HSE06 predicts that orthorhombic Cs2PdI4 [Immm, No. 71] has a calculated band-gap energy of 2.1 eV.

HSE06 gives tetragonal BaSiAs2 [I-4m2, No. 119] a calculated band-gap energy of 0.4 eV.

r2SCAN+rVV10 gives monoclinic ordered Zr0.5Ti0.5S3 [Pm, No. 6] a calculated band-gap energy of 0.9 eV.

an optimally tuned hybrid with spin-orbit coupling predicts that rhombohedral RbLi3TiS4 [R3m, No. 160] has a calculated band-gap energy of 5.2 eV.

HSE06 predicts that cubic ZnS [F-43m, No. 216] (lattice fixed to that of ZnSe) has a calculated band-gap energy of 2.8 eV. Measurements on unstrained ZnS (zincblende, F-43m) find a band gap of 3.7 eV (300 K).

GW (G0W0 from PBE) predicts that antifluorite Rb2Se [Fm-3m] (+2.4% biaxial strain in the (001) plane, other dimensions held) has a calculated band-gap energy of 3.2 eV.

HSE06 predicts that monoclinic N2S3Cl2 [P21, No. 4] has a calculated band-gap energy of 2.4 eV.

PBEsol predicts that rhombohedral BiScO3 [R3m, No. 160] has a calculated band-gap energy of 2.7 eV.

PBE predicts that orthorhombic IrCuB [Fddd, No. 70] has a calculated band-gap energy of 0.0 eV.

r2SCANh predicts that NaYCl4 [P2/c] has a calculated band-gap energy of 6.0 eV.

r²SCAN gives hexagonal NaCu2 [P6/mmm, No. 191] a calculated band-gap energy of 0.0 eV.

SCAN predicts that trigonal ordered ZrGe0.75Sn0.25 [P3m1, No. 156] has a calculated band-gap energy of 0.0 eV.

HSE06 gives cubic NaSrSb [F-43m, No. 216] a calculated band-gap energy of 2.2 eV.

r2SCAN+rVV10 gives monoclinic PtI3 [C2/c, No. 15] a calculated band-gap energy of 0.5 eV.

GW (G0W0 from PBE) predicts that rock-salt PbSe [Fm-3m] has a calculated band-gap energy of 0.6 eV. As measured, it has a band gap of 0.28 eV (direct).

HSE06 predicts that BaPbF4 [P4/mmm] has a calculated band-gap energy of 5.4 eV.